LDA gives orthorhombic BiZn (Pbca) a volume of the unit cell of 408.6 Å³ and a number of formula units Z of 8. PBEsol predicts that InGaSe3 (C2/m) has a volume of the unit cell (20 atoms) of 488.4 Å³ and a volume per atom of 24.42 Å³. PET-OMat-S (machine-learned potential) predicts that AuScSSe (R3m) has a volume of the unit cell (hexagonal axes) of 248.4 Å³ and a number of formula units Z of 3. BEEF-vdW predicts that orthorhombic GaZn₂La₃ (Cmmm) has a volume of the unit cell (12 atoms) of 326.6 Å³. GFN1-xTB (tight binding) predicts that MoSSe (P63mc) (remark: doubtful: it relaxed to a cell whose proportions differ from the given one's by over 8%) has a volume of the unit cell of 113.4 Å³ and a number of formula units Z of 2. PBE gives trigonal Cu₂GeHfO₄ (P3̄m1) a volume of the unit cell (8 atoms) of 111.6 Å³ and a volume per atom of 13.95 Å³. PBE predicts that hexagonal Au₃La₂CsGe₃ (P6̄m2) has a volume of the unit cell (Z = 1) of 247.9 Å³. HSE06 predicts that CuSbTe3 (Cmc21) has a volume of the unit cell (20 atoms) of 626.5 Å³. vdW-DF2 predicts that trigonal InYI (P3̄m1) has a volume of the unit cell of 217.5 Å³ and a number of atoms in the cell of 6. rev-vdW-DF2 gives hexagonal B₂NAs (P6̄m2) a volume of the unit cell (Z = 1) of 53.64 Å³. HISS gives MoZrW2C4 (P2/m) a volume of the unit cell (Z = 1) of 84.96 Å³. MACE-MPA-0 (machine-learned potential) gives tetragonal In₂YMgO (P4/mmm) a volume of the unit cell of 115.7 Å³ and a number of formula units Z of 1. PBEsol predicts that trigonal Hf₂WS₆ (P3̄1m) has a volume of the unit cell (9 atoms) of 177.8 Å³ and a volume per atom of 19.76 Å³. PBE gives Ti2Ni2InSb (P-4m2) a volume of the unit cell (Z = 1) of 105.4 Å³. LAK predicts that cubic Au₂S (Pn3̄m) has a volume of the unit cell of 153.5 Å³ and a number of formula units Z of 2. r2SCAN predicts that α-AlCaNaF₆ has a volume of the unit cell of 910.8 Å³ and a number of formula units Z of 8.